Calculated properties

Formula	Space group	System	Functional	Remark	Result
MnSiPO	Pmc21	-	DFT-r2SCAN	-	valence-band separation E_v1 − E_v2 within the VBM spin channel 0.51 eV
In2Al2SbAs3	P3m1	-	GAM	without LO-TO splitting	highest-frequency Γ mode without LO–TO splitting 334 1/cm
Rb2U2PuTe6	C2/m	-	r2SCAN+rVV10	-	total magnetic moment per atom 0.00 μB per atom
zincblende gallium phosphide	F-43m	Cd dopant on a Ga site paired with a Cd dopant on a Ga site (CdGa–CdGa)	DFT-HSE06	-	binding energy ((Cd_Ga–Cd_Ga)⁻¹ from Cd_Ga⁻¹ + Cd_Ga⁻¹ + h⁺, energy cost of separating the pair) 0.21 eV; binding energy ((Cd_Ga–Cd_Ga)⁻² from Cd_Ga⁻¹ + Cd_Ga⁻¹, energy cost of separating the pair) -0.38 eV
C13H16N4O7	P-1	-	r2SCAN+rVV10	-	minimum H–O interatomic distance 0.97 Å; minimum H–N interatomic distance 1.02 Å; minimum C–H interatomic distance 1.07 Å; minimum C–O interatomic distance 1.22 Å; minimum C–N interatomic distance 1.32 Å
Nb4Ir	I4/m	-	DFT-HSE06	-	density of states N(E) averaged over approximately E_F ± 0.2 eV 0.473 states/eV per atom; G_Hill 80.90 GPa; polycrystalline Young's modulus (Hill) 216.6 GPa; elastic stiffness constant C11 342.7 GPa; elastic stiffness constant C12 163.9 GPa; elastic stiffness constant C13 166.4 GPa
BaMgAg2V2O8	P-3	uniaxial strain ε = -0.8% along [0001]	DFT-HSE06	-	computed energy band gap 4.40 eV
C4H6N2O7SSr	P-1	-	r2SCAN+rVV10	-	S quadrupolar coupling magnitude 36.7 MHz; highest S NQR frequency 18.7 MHz
C22H22CuN8O4	P-1	-	r2SCAN+rVV10	-	average volume per atom 9.6 Å³/atom
TaNbW2C3	R3m	-	PET-OMat-S (machine-learned potential)	-	minimum optical phonon frequency ω_min at the Γ point (imaginary modes negative) 55.54 1/cm
amorphous Hf52Ba48 oxide	-	-	r2SCAN+rVV10	a learned potential made the glass	harmonic specific heat at 500 K 0.316 J/g·K; harmonic specific heat at 600 K 0.324 J/g·K
LaCoGa4	Cmcm	-	DFT-r2SCAN	-	n(Ga 4s) per atom summed over filled states 1.1; DOS-weighted average of E − E_F over occupied Ga 4s states -6.18 eV; n(Ga 4p) per atom summed over filled states 2.0; DOS-weighted average of E − E_F over occupied Ga 4p states -3.29 eV